Computed values

We ran r²SCAN on Zr4C2Bi [R-3m] and found that its absorption cross section per unit volume of a small sphere in water from 400 to 700 nm is 18 μm²/μm³ and its absorption cross section per unit volume of a small sphere in water from 700 to 1350 nm is 5.6 μm²/μm³.

When BaRh4As12 [Im-3] is calculated with r²SCAN, the absorption cross section per unit volume of a small sphere in water from 400 to 700 nm is 5.8 μm²/μm³ and the absorption cross section per unit volume of a small sphere in water from 700 to 1350 nm is 4.9 μm²/μm³.

We ran r²SCAN on GaTiGe [Cmcm] and found that its absorption cross section per unit volume of a small sphere in water from 400 to 700 nm is 9.8 μm²/μm³ and its absorption cross section per unit volume of a small sphere in water from 700 to 1350 nm is 5.0 μm²/μm³.

When BaGeF [R3̄m] is calculated with r²SCAN, the absorption cross section per unit volume of a small sphere in water from 400 to 700 nm is 8.7 μm²/μm³ and the absorption cross section per unit volume of a small sphere in water from 700 to 1350 nm is 2.1 μm²/μm³.

We ran r²SCAN on InZn₃Y₂ [Fmmm] and found that its absorption cross section per unit volume of a small sphere in water from 400 to 700 nm is 23 μm²/μm³ and its absorption cross section per unit volume of a small sphere in water from 700 to 1350 nm is 6.8 μm²/μm³.

We ran r²SCAN on rock-salt EuO and found that its absorption cross section per unit volume of a small sphere in water from 400 to 700 nm is 27 μm²/μm³ and its absorption cross section per unit volume of a small sphere in water from 700 to 1350 nm is 11 μm²/μm³.

We ran r²SCAN on AuFeHf₂ [P4/mmm] and found that its absorption cross section per unit volume of a small sphere in water from 400 to 700 nm is 17 μm²/μm³ and its absorption cross section per unit volume of a small sphere in water from 700 to 1350 nm is 6.9 μm²/μm³.

When CuPd₃Ba₂Sb₄ [P4̄m2] is calculated with r²SCAN, the absorption cross section per unit volume of a small sphere in water from 400 to 700 nm is 23 μm²/μm³ and the absorption cross section per unit volume of a small sphere in water from 700 to 1350 nm is 8.9 μm²/μm³.

We ran r²SCAN on AuAg₂Mg [F4̄3m] and found that its absorption cross section per unit volume of a small sphere in water from 400 to 700 nm is 24 μm²/μm³ and its absorption cross section per unit volume of a small sphere in water from 700 to 1350 nm is 0.76 μm²/μm³.

When In₂Ag₁₅Ca₂ [R3̄m] is calculated with r²SCAN, the absorption cross section per unit volume of a small sphere in water from 400 to 700 nm is 33 μm²/μm³ and the absorption cross section per unit volume of a small sphere in water from 700 to 1350 nm is 1.7 μm²/μm³.

We ran r²SCAN on SnNi₂Dy₂ [P4/mbm] and found that its absorption cross section per unit volume of a small sphere in water from 400 to 700 nm is 16 μm²/μm³ and its absorption cross section per unit volume of a small sphere in water from 700 to 1350 nm is 5.2 μm²/μm³.

We ran r²SCAN on AlCoZr₄ [I422] and found that its absorption cross section per unit volume of a small sphere in water from 400 to 700 nm is 17 μm²/μm³ and its absorption cross section per unit volume of a small sphere in water from 700 to 1350 nm is 4.6 μm²/μm³.

We ran r²SCAN on Zn₈Mg₄La [I4/mmm] and found that its absorption cross section per unit volume of a small sphere in water from 400 to 700 nm is 9.9 μm²/μm³ and its absorption cross section per unit volume of a small sphere in water from 700 to 1350 nm is 2.6 μm²/μm³.

When NiFeTi₂ [P4/mmm] is calculated with r²SCAN, the absorption cross section per unit volume of a small sphere in water from 400 to 700 nm is 12 μm²/μm³ and the absorption cross section per unit volume of a small sphere in water from 700 to 1350 nm is 5.9 μm²/μm³.

We ran r²SCAN on SnZnAu₁₄ [P4/mmm] and found that its absorption cross section per unit volume of a small sphere in water from 400 to 700 nm is 27 μm²/μm³ and its absorption cross section per unit volume of a small sphere in water from 700 to 1350 nm is 1.7 μm²/μm³.

When SnCu₂La [Pmmn] is calculated with r²SCAN, the absorption cross section per unit volume of a small sphere in water from 400 to 700 nm is 20 μm²/μm³ and the absorption cross section per unit volume of a small sphere in water from 700 to 1350 nm is 5.8 μm²/μm³.